1. Bi3 Ca3 Pd2 (space group Cmcm, #63): r2SCAN+rVV10 Drude plasma energy ħΩ_p 2.55 eV, root-mean-square Fermi velocity 4.53 ×10⁵ m/s, ρλ 36.7 ×10⁻¹⁶ Ω m², min. plasma freq. 1.95 eV, maximum plasma frequency 3.10 eV, resistivity–mean free path product along the best axis 26.5 ×10⁻¹⁶ Ω m²
2. In2 Ni1 Pd1 (space group Fm-3m, #225): r2SCAN Drude plasma energy ħΩ_p 7.33 eV, root-mean-square Fermi velocity 9.53 ×10⁵ m/s, ρλ 8.76 ×10⁻¹⁶ Ω m²
3. Ba3 Bi1 Zn3 (space group P6₃/m, #176): r2SCAN Drude plasma energy ħΩ_p 2.19 eV, root-mean-square Fermi velocity 3.98 ×10⁵ m/s, ρλ 43.9 ×10⁻¹⁶ Ω m², min. plasma freq. 0.62 eV, maximum plasma frequency 3.68 eV, resistivity–mean free path product along the best axis 15.7 ×10⁻¹⁶ Ω m²
4. LaRhCuZn (space group R3m): r2SCAN Drude plasma energy ħΩ_p 3.96 eV, root-mean-square Fermi velocity 5.02 ×10⁵ m/s, ρλ 16.9 ×10⁻¹⁶ Ω m², min. plasma freq. 2.97 eV, maximum plasma frequency 4.37 eV, resistivity–mean free path product along the best axis 14.4 ×10⁻¹⁶ Ω m²
5. Al2 Sc2 Y1 (space group P4/mbm, #127): r2SCAN Drude plasma energy ħΩ_p 2.75 eV, root-mean-square Fermi velocity 2.62 ×10⁵ m/s, ρλ 19.0 ×10⁻¹⁶ Ω m², min. plasma freq. 2.33 eV, maximum plasma frequency 3.44 eV, resistivity–mean free path product along the best axis 12.7 ×10⁻¹⁶ Ω m²
6. bcc neodymium (space group Im-3m, #229): r2SCAN Drude plasma energy ħΩ_p 4.92 eV, root-mean-square Fermi velocity 4.88 ×10⁵ m/s, ρλ 10.7 ×10⁻¹⁶ Ω m², current spin polarization 21 %
7. Ga2 Ru3 W1 (space group P4/mmm, #123): r2SCAN Drude plasma energy ħΩ_p 4.99 eV, root-mean-square Fermi velocity 4.71 ×10⁵ m/s, ρλ 10.5 ×10⁻¹⁶ Ω m², min. plasma freq. 2.91 eV, maximum plasma frequency 5.75 eV, resistivity–mean free path product along the best axis 7.82 ×10⁻¹⁶ Ω m²
8. Au1 La1 N1 (space group P4/nmm, #129): r2SCAN Drude plasma energy ħΩ_p 3.96 eV, root-mean-square Fermi velocity 6.35 ×10⁵ m/s, ρλ 22.3 ×10⁻¹⁶ Ω m², min. plasma freq. 3.87 eV, maximum plasma frequency 4.14 eV, resistivity–mean free path product along the best axis 17.1 ×10⁻¹⁶ Ω m²
9. SrScAs (space group I4/mmm): r2SCAN+rVV10 Drude plasma energy ħΩ_p 2.23 eV, root-mean-square Fermi velocity 3.11 ×10⁵ m/s, ρλ 33.5 ×10⁻¹⁶ Ω m², min. plasma freq. 0.93 eV, maximum plasma frequency 2.66 eV, resistivity–mean free path product along the best axis 24.1 ×10⁻¹⁶ Ω m²
10. B4 Nb1 Ta2 W1 (space group Amm2, #38): r2SCAN Drude plasma energy ħΩ_p 5.31 eV, root-mean-square Fermi velocity 6.60 ×10⁵ m/s, ρλ 11.9 ×10⁻¹⁶ Ω m², min. plasma freq. 4.64 eV, maximum plasma frequency 5.84 eV, resistivity–mean free path product along the best axis 9.92 ×10⁻¹⁶ Ω m²
11. Ba2SrYS4 (space group P2/m): r2SCAN+rVV10 Drude plasma energy ħΩ_p 3.33 eV, root-mean-square Fermi velocity 6.98 ×10⁵ m/s, ρλ 31.1 ×10⁻¹⁶ Ω m², min. plasma freq. 3.11 eV, maximum plasma frequency 3.50 eV, resistivity–mean free path product along the best axis 28.7 ×10⁻¹⁶ Ω m²
12. In1 Mg2 Pd2 (space group P4/mbm, #127): r2SCAN Drude plasma energy ħΩ_p 6.39 eV, root-mean-square Fermi velocity 8.77 ×10⁵ m/s, ρλ 11.4 ×10⁻¹⁶ Ω m², min. plasma freq. 6.13 eV, maximum plasma frequency 6.51 eV, resistivity–mean free path product along the best axis 11.2 ×10⁻¹⁶ Ω m²
13. B4 C1 Dy2 (space group Immm, #71): r2SCAN Drude plasma energy ħΩ_p 4.48 eV, root-mean-square Fermi velocity 6.43 ×10⁵ m/s, ρλ 17.1 ×10⁻¹⁶ Ω m², min. plasma freq. 3.75 eV, maximum plasma frequency 4.98 eV, resistivity–mean free path product along the best axis 13.8 ×10⁻¹⁶ Ω m²
14. Al1 Ba1 In2 (space group Cmcm, #63): r2SCAN Drude plasma energy ħΩ_p 3.77 eV, root-mean-square Fermi velocity 7.09 ×10⁵ m/s, ρλ 25.7 ×10⁻¹⁶ Ω m², min. plasma freq. 2.91 eV, maximum plasma frequency 4.76 eV, resistivity–mean free path product along the best axis 16.5 ×10⁻¹⁶ Ω m²
15. Mg4 Ru1 Y5 (space group P4/mmm, #123): r2SCAN Drude plasma energy ħΩ_p 3.13 eV, root-mean-square Fermi velocity 3.53 ×10⁵ m/s, ρλ 19.5 ×10⁻¹⁶ Ω m², min. plasma freq. 3.11 eV, maximum plasma frequency 3.15 eV, resistivity–mean free path product along the best axis 19.4 ×10⁻¹⁶ Ω m²
16. In2 Mg1 (space group Cmcm, #63): r2SCAN Drude plasma energy ħΩ_p 8.09 eV, root-mean-square Fermi velocity 12.2 ×10⁵ m/s, ρλ 9.75 ×10⁻¹⁶ Ω m², min. plasma freq. 7.23 eV, maximum plasma frequency 8.50 eV, resistivity–mean free path product along the best axis 8.94 ×10⁻¹⁶ Ω m²
17. Pd1 Sr2 Zn7 (space group P-4m2, #115): r2SCAN Drude plasma energy ħΩ_p 5.31 eV, root-mean-square Fermi velocity 6.77 ×10⁵ m/s, ρλ 12.6 ×10⁻¹⁶ Ω m², min. plasma freq. 4.33 eV, maximum plasma frequency 5.73 eV, resistivity–mean free path product along the best axis 10.5 ×10⁻¹⁶ Ω m²
18. Fe2 Ge3 Rh1 Sc3 (space group Amm2, #38): r2SCAN Drude plasma energy ħΩ_p 2.41 eV, root-mean-square Fermi velocity 3.02 ×10⁵ m/s, ρλ 26.6 ×10⁻¹⁶ Ω m², min. plasma freq. 0.64 eV, maximum plasma frequency 3.88 eV, resistivity–mean free path product along the best axis 10.6 ×10⁻¹⁶ Ω m²
19. Fe2PdAu (space group P4/mmm): r2SCAN Drude plasma energy ħΩ_p 5.78 eV, root-mean-square Fermi velocity 5.74 ×10⁵ m/s, ρλ 10.5 ×10⁻¹⁶ Ω m², min. plasma freq. 5.73 eV, maximum plasma frequency 5.81 eV, resistivity–mean free path product along the best axis 10.1 ×10⁻¹⁶ Ω m²
20. La1 Rh1 Sn1 (space group P-62m, #189): r2SCAN Drude plasma energy ħΩ_p 2.71 eV, root-mean-square Fermi velocity 2.66 ×10⁵ m/s, ρλ 20.7 ×10⁻¹⁶ Ω m², min. plasma freq. 2.59 eV, maximum plasma frequency 2.92 eV, resistivity–mean free path product along the best axis 17.5 ×10⁻¹⁶ Ω m²
21. Cu5 Rh1 (space group Cmmm, #65): r2SCAN Drude plasma energy ħΩ_p 4.81 eV, root-mean-square Fermi velocity 5.05 ×10⁵ m/s, ρλ 11.6 ×10⁻¹⁶ Ω m², min. plasma freq. 4.21 eV, maximum plasma frequency 5.43 eV, resistivity–mean free path product along the best axis 9.05 ×10⁻¹⁶ Ω m²
22. Heusler Fe₂VSn: r2SCAN Drude plasma energy ħΩ_p 3.47 eV, root-mean-square Fermi velocity 3.74 ×10⁵ m/s, ρλ 17.0 ×10⁻¹⁶ Ω m²
23. Cs2BaOs3O12 (space group R-3m): r2SCAN Drude plasma energy ħΩ_p 1.14 eV, root-mean-square Fermi velocity 2.56 ×10⁵ m/s, ρλ 99.9 ×10⁻¹⁶ Ω m², min. plasma freq. 0.15 eV, maximum plasma frequency 1.40 eV, resistivity–mean free path product along the best axis 67.2 ×10⁻¹⁶ Ω m²
24. Hf3 Mg1 Pd4 (space group P4/mmm, #123): r2SCAN Drude plasma energy ħΩ_p 5.27 eV, root-mean-square Fermi velocity 5.07 ×10⁵ m/s, ρλ 9.40 ×10⁻¹⁶ Ω m², min. plasma freq. 5.16 eV, maximum plasma frequency 5.49 eV, resistivity–mean free path product along the best axis 8.92 ×10⁻¹⁶ Ω m²